DFT results

rutile SnO2 (space group P42/mnm), Sb on Sn's site next to Sb on Sn's site
functional: HSE06
pair binding energy (energy cost of separating the pair) for Sb_Sn^+ + Sb_Sn^+ → (Sb_Sn–Sb_Sn)^2+: -0.37 eV

monoclinic Ga2O3, complex of a Zr dopant on a Ga site and a Ti dopant on a Ga site
functional: HSE06
pair binding energy (energy cost of separating the pair) for Ti_Ga^+ + Zr_Ga^+ → (Ti_Ga–Zr_Ga)^2+: -0.29 eV
pair binding energy (energy cost of separating the pair) for Ti_Ga^0 + Zr_Ga^+ → (Ti_Ga–Zr_Ga)^+: 0.09 eV

4H-SiC (space group P63mc), Si on C's site next to interstitial C
functional: HSE06
pair binding energy (energy cost of separating the pair) for E_F at the CBM: 0.35 eV
pair binding energy (energy cost of separating the pair) for neutral pair from neutral constituents: 1.31 eV

alpha-Al2O3 (space group R-3c), complex of a vacant Al site and a Zn dopant on an Al site
functional: r2SCAN
remark: Zn_Al–v_Al(-4) may not be converged; Zn_Al–v_Al can rearrange into a lower defect; v_Al can rearrange into a lower defect
pair binding energy (energy cost of separating the pair) for Zn_Al^- + Va_Al^3- → (Zn_Al–Va_Al)^4-: -1.07 eV

wurtzite ZnO (space group P63mc), F on O's site next to interstitial H
functional: HSE06
pair binding energy (energy cost of separating the pair) for F_O^+ + H_i^+ + 2 e⁻ → (F_O–H_i)^0: -0.29 eV

diamond cubic Si (space group Fd-3m), Bi on Si's site next to N on Si's site
functional: r2SCAN
pair binding energy (energy cost of separating the pair) for Bi_Si^+ + N_Si^- → (Bi_Si–N_Si)^0: 1.74 eV

InGaZnO4 (space group P2/m), complex of an Al dopant on a Zn site and an Al dopant on a Ga site, alloy with ordered site occupancy
functional: PBE0
pair binding energy (energy cost of separating the pair) for Al_Ga^0 + Al_Zn^+ → (Al_Ga–Al_Zn)^+: 0.00 eV

monoclinic ZrO2 (space group P21/c), Ga on Zr's site next to Nb on Zr's site
functional: PBE0
pair binding energy (energy cost of separating the pair) for Ga_Zr^0 + Nb_Zr^+ → (Ga_Zr–Nb_Zr)^+: 0.15 eV
pair binding energy (energy cost of separating the pair) for Ga_Zr^- + Nb_Zr^+ → (Ga_Zr–Nb_Zr)^0: 0.38 eV
pair binding energy (energy cost of separating the pair) for Ga_Zr^- + Nb_Zr^0 → (Ga_Zr–Nb_Zr)^-: 0.09 eV
pair binding energy (energy cost of separating the pair) for Ga_Zr^- + Nb_Zr^- → (Ga_Zr–Nb_Zr)^2-: -0.08 eV

alpha-quartz SiO2 (space group P3221), complex of a P dopant on a Si site and a P dopant on a Si site
functional: HSE06
pair binding energy (energy cost of separating the pair) for P_Si^+ + P_Si^+ → (P_Si–P_Si)^2+: -1.32 eV

c-In2O3, complex of a vacant In site and a Mo dopant on an In site
functional: PBE0
remark: the host may rearrange around Mo_In–v_In(+3)
pair binding energy (energy cost of separating the pair) for Mo_In^3+ + Va_In^0 → (Mo_In–Va_In)^3+: 1.22 eV

AlN, complex of a C dopant on a N site and a Be dopant on an Al site
functional: HSE06
remark: Be_Al–C_N(+6) can rearrange into a lower defect; Be_Al–C_N(+6) may not be converged; C_N(+5) may not be converged
pair binding energy (energy cost of separating the pair) for Be_Al^0 + C_N^5+ + h⁺ → (Be_Al–C_N)^6+: 3.96 eV

beta-Si3N4, complex of a C dopant on a Si site and a C dopant on a Si site
functional: PBE0
pair binding energy (energy cost of separating the pair) for C_Si^0 + C_Si^+ → (C_Si–C_Si)^+: 0.77 eV
pair binding energy (energy cost of separating the pair) for C_Si^0 + C_Si^0 → (C_Si–C_Si)^0: -0.11 eV
pair binding energy (energy cost of separating the pair) for C_Si^2- + C_Si^0 → (C_Si–C_Si)^2-: 2.02 eV

hexagonal La2O3 (space group P-3m1), F on O's site next to Ge on La's site
functional: HSE06
pair binding energy (energy cost of separating the pair) for Fermi level at the host's own trapped hole's level: 0.25 eV
pair binding energy (energy cost of separating the pair) for E_F at midgap: 0.25 eV
pair binding energy (energy cost of separating the pair) for E_F at the CBM: 1.70 eV

baddeleyite-type HfO2, complex of a Zr dopant on a Hf site and an In dopant on a Hf site
functional: PBE0
remark: the host may rearrange around In_Hf(+1)
pair binding energy (energy cost of separating the pair) for In_Hf^+ + Zr_Hf^0 → (In_Hf–Zr_Hf)^+: -0.03 eV

hafnon (HfSiO4), complex of antisite Si on the Hf sublattice and a N dopant on an O site
functional: HSE06
pair binding energy (energy cost of separating the pair) for N_O^3+ + Si_Hf^0 → (N_O–Si_Hf)^3+: 4.08 eV
pair binding energy (energy cost of separating the pair) for N_O^+ + Si_Hf^0 → (N_O–Si_Hf)^+: 1.85 eV
pair binding energy (energy cost of separating the pair) for N_O^0 + Si_Hf^0 → (N_O–Si_Hf)^0: 0.78 eV
pair binding energy (energy cost of separating the pair) for N_O^- + Si_Hf^0 → (N_O–Si_Hf)^-: 0.89 eV
pair binding energy (energy cost of separating the pair) for N_O^- + Si_Hf^- → (N_O–Si_Hf)^2-: 0.58 eV
pair binding energy (energy cost of separating the pair) for N_O^- + Si_Hf^2- → (N_O–Si_Hf)^3-: -0.23 eV

h-BN (space group P63/mmc), Al on B's site next to Al on B's site
functional: HSE06
remark: Al_B–Al_B(-1) has rearranged away from the named sites
pair binding energy (energy cost of separating the pair) for Al_B^- + Al_B^0 → (Al_B–Al_B)^-: 1.21 eV

zinc-blende InP (space group F-43m), Cd on In's site next to Mg on In's site
functional: r2SCAN
pair binding energy (energy cost of separating the pair) for Cd_In^- + Mg_In^- → (Cd_In–Mg_In)^2-: -0.29 eV

GaN, complex of a S dopant on a N site and a C dopant on a N site
functional: HSE06
pair binding energy (energy cost of separating the pair) for E_F at midgap: 0.48 eV
pair binding energy (energy cost of separating the pair) for E_F at the CBM: 0.48 eV
pair binding energy (energy cost of separating the pair) for neutral pair from neutral constituents: 2.89 eV

HfZrO4 (space group Pc), Al on Zr's site next to Ti on Hf's site, an ordered alloy
functional: HSE06
pair binding energy (energy cost of separating the pair) for E_F at midgap: 0.24 eV
pair binding energy (energy cost of separating the pair) for E_F at the CBM: -0.13 eV
pair binding energy (energy cost of separating the pair) for neutral pair from neutral constituents: 0.18 eV

GaAs, complex of a Si dopant on an As site and a N dopant on an As site
functional: HSE06
pair binding energy (energy cost of separating the pair) for E_F at the VBM: 0.02 eV
pair binding energy (energy cost of separating the pair) for E_F at midgap: 0.02 eV
pair binding energy (energy cost of separating the pair) for E_F at the CBM: 0.02 eV
pair binding energy (energy cost of separating the pair) for neutral pair from neutral constituents: 0.02 eV

cubic Y2O3 (space group Ia-3), Ge on Y's site next to interstitial O
functional: HSE06
remark: the host may rearrange around Ge_Y–O_i(+3)
pair binding energy (energy cost of separating the pair) for Fermi level at the host's own trapped hole's level: 0.53 eV

CuAu-I ordered In0.5Ga0.5As, complex of a vacant Ga site and a Zn dopant on a Ga site, alloy with ordered site occupancy
functional: r2SCAN
remark: Zn_Ga–v_Ga(-2) is lower with its parts further apart; the host may rearrange around Zn_Ga–v_Ga(-2); Zn_Ga–v_Ga can rearrange into a lower defect; v_Ga can rearrange into a lower defect
pair binding energy (energy cost of separating the pair) for Zn_Ga^- + Va_Ga^- → (Zn_Ga–Va_Ga)^2-: -0.27 eV

α-SnO (space group P4/nmm), complex of a K dopant on a Sn site and a F dopant on an O site
functional: HSE06
pair binding energy (energy cost of separating the pair) for F_O^+ + K_Sn^- → (F_O–K_Sn)^0: 0.56 eV